First-principles data

## hexagonal PbPt
PBE results
volume of the unit cell: 93.92 Å³
number of atoms in the cell: 4

## Cu$_{4}$Sc$_{3}$YSi$_{4}$ (space group C2/m)
PET-OMat-S (machine-learned potential) results
volume of the unit cell: 398.5 Å³
number of formula units Z: 2
volume per atom: 16.60 Å³

## zinc-blende SnC
LDA results
volume of the unit cell (Z = 4): 126.8 Å³

## Nb$_{3}$TaP$_{4}$ (space group P3m1)
PBE results
volume of the unit cell: 156.9 Å³
number of atoms in the cell: 8

## Ga$_{3}$InAs$_{3}$Sb (space group P3m1)
PET-MAD-S 1.6 (machine-learned potential) results
volume of the unit cell: 206.0 Å³
number of formula units Z: 1

## beta-AgI (space group P63mc)
PBE results
volume of the unit cell: 144.6 Å³
number of formula units Z: 2

## double perovskite WMgBa$_{2}$O$_{6}$
AM05 results
volume of the unit cell: 528.9 Å³
number of formula units Z: 4

## Au$_{2}$La$_{2}$SbP (space group P3m1)
r2SCAN results
volume of the unit cell (6 atoms): 149.8 Å³

## BiKO$_{2}$ (space group R$\bar{3}$m)
r2SCAN results
volume of the unit cell (hexagonal axes, Z = 3): 209.0 Å³

## CuTi$_{6}$Te$_{2}$ (space group P$\bar{6}$2m)
SG4 results
volume of the unit cell (9 atoms): 154.3 Å³
volume per atom: 17.15 Å³

## Ag$_{2}$ZrHf (space group P4mm)
optB88-vdW results
volume of the unit cell: 79.00 Å³
number of formula units Z: 1
volume per atom: 19.75 Å³

## NiPd$_{2}$Sc$_{3}$ (space group P$\bar{3}$m1)
r2SCAN results
volume of the unit cell: 206.0 Å³
number of formula units Z: 2

## Pt12Sn3Bi (space group P4/mmm)
r2SCAN results
volume of the unit cell: 266.4 Å³
number of formula units Z: 1

## Se2Te (space group C2)
LDA results
volume of the unit cell (6 atoms): 151.4 Å³

## Ga$_{7}$N$_{3}$Sb$_{4}$ (space group R3)
PBEsol results
volume of the unit cell (hexagonal axes, Z = 3): 811.2 Å³
volume per atom: 19.31 Å³

## PdY (space group Cmcm)
r2SCAN results
volume of the unit cell (Z = 4): 178.3 Å³
volume per atom: 22.29 Å³

## Li5YS4 (space group R3m)
r2SCAN results
volume of the unit cell (hexagonal axes, Z = 3): 547.8 Å³
volume per atom: 18.26 Å³

## Nb$_{4}$CdCaO$_{12}$ (space group C2/m)
PBEsol results
volume of the unit cell: 462.5 Å³
number of formula units Z: 2

## CuZrTa (space group I4mm)
PBE results
volume of the unit cell: 105.9 Å³
number of formula units Z: 2

## ThTeF2 (space group Pmmn)
HSE06 results
volume of the unit cell: 154.8 Å³
number of atoms in the cell: 8

## In$_{2}$O$_{3}$ (space group C2/m)
PBEsol results
remark: doubtful: it relaxed to a cell whose proportions differ from the given one's by over 8%
volume of the unit cell (20 atoms): 268.7 Å³

## AlWTiC (space group P$\bar{3}$m1)
r2SCAN results
volume of the unit cell (8 atoms): 107.3 Å³

## BeLi$_{2}$SiTe$_{4}$ (space group Fmm2)
PBEsol results
volume of the unit cell (32 atoms): 850.8 Å³

## Zn2AsBr (space group R3m)
PBE+D3(BJ) results
volume of the unit cell (hexagonal axes, 12 atoms): 300.5 Å³
volume per atom: 25.04 Å³

## Ba$_{2}$C (space group P2$_{1}$/c)
r2SCAN results
volume of the unit cell (Z = 2): 215.9 Å³

## Al$_{2}$Ga$_{4}$PSb$_{5}$ (space group P3m1)
r2SCAN results
volume of the unit cell: 329.8 Å³
number of atoms in the cell: 12

## SiO$_{2}$ (space group P2$_{1}$2$_{1}$2$_{1}$)
PET-OMAD-S (machine-learned potential) results
volume of the unit cell (12 atoms): 178.5 Å³

## L12 Pd$_{3}$Sc (space group Pm$\bar{3}$m)
PBEsol results
volume of the unit cell (4 atoms): 61.16 Å³

## Sc6Hf2WC8 (space group Cm)
r2SCAN results
volume of the unit cell: 451.2 Å³
number of formula units Z: 2

## Pt$_{6}$NbY (space group P4/mmm)
r2SCAN results
volume of the unit cell (Z = 1): 131.4 Å³

## NbSiP (space group P4/nmm)
PET-OMAD-S (machine-learned potential) results
volume of the unit cell: 89.21 Å³
number of formula units Z: 2
volume per atom: 14.87 Å³

## ZnTiBr6 (space group R-3)
PBEsol results
volume of the unit cell (hexagonal axes): 607.1 Å³
number of formula units Z: 3